Simulation summary

[r2SCAN] tetragonal MgNiRh2C (No. 123): bulk modulus B = 210 GPa